Calculated properties

Q: What does r²SCAN give for triclinic Er2(C2O4)(HPO3)2·4H2O (P-1, #2)?
A: The modulus of rigidity is 27.0 GPa, the Young's modulus is 69.0 GPa, the Poisson's ratio (μ) is 0.28, the ρ is 3.58 g/cm3, the bulk modulus is 45.6 GPa and the AU is 1.9.

Task: estimate the r²SCAN+U result for orthorhombic Sr4Ni2O7 (Cmce, #64).
Answer: modulus of rigidity 62 GPa and Young's modulus 156 GPa

Q: What does r²SCAN+rVV10 give for CaFe4(AsO4)2(SO4)4 (P-1)?
A: The modulus of rigidity is 38 GPa and the Young's modulus is 94 GPa.

Task: estimate the r²SCAN+rVV10 result for cubic Ca3MgO (Pm-3m, #221).
Answer: modulus of rigidity 27 GPa and Young's modulus 68 GPa

Q: What does r²SCAN give for CdSeO4·H2O (P21/c)?
A: The modulus of rigidity is 19.1 GPa, the Young's modulus is 48.7 GPa, the Poisson's ratio (μ) is 0.27, the ρ is 4.35 g/cm3, the bulk modulus is 31.8 GPa and the AU is 1.5.

Q: What does r²SCAN+rVV10 give for tetragonal Al2SiTe (I-42d, #122)?
A: The modulus of rigidity is 32.7 GPa, the Young's modulus is 83.0 GPa, the Poisson's ratio (μ) is 0.27, the ρ is 3.32 g/cm3, the bulk modulus is 59.8 GPa and the AU is 0.43.

Q: What does r²SCAN give for La4CO3 (Cmmm)?
A: The modulus of rigidity is 64.5 GPa, the Young's modulus is 165 GPa, the Poisson's ratio (μ) is 0.28, the ρ is 7.07 g/cm3, the bulk modulus is 123 GPa and the AU is 0.19.

Q: What does r²SCAN+U give for rhombohedral Mn4O7 (R-3, #148)?
A: The modulus of rigidity is 33 GPa and the Young's modulus is 89.5 GPa.

Task: estimate the r²SCAN result for ZrRh2Pt (P4/mmm).
Answer: modulus of rigidity 129 GPa, Young's modulus 327 GPa, Poisson's ratio (μ) 0.27, ρ 13.2 g/cm3, bulk modulus 237 GPa and AU 0.26

Q: What does r²SCAN give for tetragonal KTl(HF2)2 (I422, #97)?
A: The modulus of rigidity is 10.3 GPa, the Young's modulus is 27.8 GPa, the Poisson's ratio (μ) is 0.35, the ρ is 4.62 g/cm3, the bulk modulus is 31.9 GPa and the AU is 0.90.

Q: What does r²SCAN+U give for monoclinic Rb2UBr6 (P21/c, #14)?
A: The modulus of rigidity is 2.7 GPa, the Young's modulus is 7.2 GPa, the Poisson's ratio (μ) is 0.33, the ρ is 4.22 g/cm3, the bulk modulus is 6.1 GPa and the AU is 3.7.

Task: estimate the r²SCAN result for tetragonal ScPtIn5 (P4/mmm, #123).
Answer: modulus of rigidity 23.5 GPa, Young's modulus 64.0 GPa, Poisson's ratio (μ) 0.36, ρ 8.64 g/cm3, bulk modulus 79.0 GPa and AU 0.80